DFT results

Q: What does r²SCAN+rVV10 give for amorphous Sb30Se55Si15 (remark: a learned potential made the glass)?
A: The ε∞ is 8.35 and the static dielectric constant κ is 16.2.

Q: What does r²SCAN+rVV10 give for amorphous La0.39Ti0.37Si0.24O1.805 (remark: a learned potential made the glass)?
A: The ε∞ is 4.00 and the static dielectric constant κ is 18.9.

Q: What does r²SCAN+rVV10 give for amorphous In0.67Sn0.18Zn0.09Al0.06O1.545 (remark: a learned potential made the glass)?
A: The ε∞ is 4.41 and the static dielectric constant κ is 15.5.

Q: What does r²SCAN+rVV10 give for amorphous Se0.6Ge0.3Sb0.1 (remark: a learned potential made the glass)?
A: The ε∞ is 8.79 and the static dielectric constant κ is 15.9.

Q: What does r²SCAN+rVV10 give for amorphous Al0.57Ti0.29Hf0.14O1.715 (remark: a learned potential made the glass)?
A: The ε∞ is 3.86 and the static dielectric constant κ is 15.0.

Task: estimate the r²SCAN+rVV10 result for amorphous Si50K30P15Na5 oxide (remark: a learned potential made the glass).
Answer: ε∞ 2.16 and static dielectric constant κ 5.69

Task: estimate the r²SCAN+rVV10 result for amorphous Hf0.64Sr0.36O1.64 (remark: a learned potential made the glass).
Answer: ε∞ 3.77 and static dielectric constant κ 17.1

Q: What does r²SCAN+rVV10 give for amorphous AlSiBaOxNy (Al:Si:Ba = 58:35:7, O:N = 60:40) (remark: a learned potential made the glass)?
A: The ε∞ is 3.28 and the static dielectric constant κ is 9.05.

Q: What does r²SCAN+rVV10 give for amorphous B0.37Si0.32Y0.31O1.66 (remark: a learned potential made the glass)?
A: The ε∞ is 2.83 and the static dielectric constant κ is 8.10.

Q: What does r²SCAN+rVV10 give for amorphous SiAlBOxNy (Si:Al:B = 81:10:9, O:N = 25:75) (remark: a learned potential made the glass)?
A: The ε∞ is 3.66 and the static dielectric constant κ is 7.71.

Q: What does r²SCAN+rVV10 give for amorphous Al0.6Hf0.31Ta0.09O1.745 (remark: a learned potential made the glass)?
A: The ε∞ is 3.49 and the static dielectric constant κ is 13.3.

Q: What does r²SCAN+rVV10 give for amorphous Zn44In30Ga26 oxide (remark: a learned potential made the glass)?
A: The ε∞ is 4.20 and the static dielectric constant κ is 14.0.

Q: What does r²SCAN+rVV10 give for amorphous Ge39S50Si11 (remark: a learned potential made the glass)?
A: The ε∞ is 9.14 and the static dielectric constant κ is 15.2.